Simulation summary

crystal; space group; case; method; E_vac − E_CBM [eV]
MgAg2SiS4(110) surface; No. 82; half a plane of AgMg termination above S, from the bulk band edges; DFT-HSE06; 3.97
BaLa2PdO5; P4/mbm; (100) surface, ending in La over 2 O, from the bulk band edges; DFT-r2SCAN; -0.89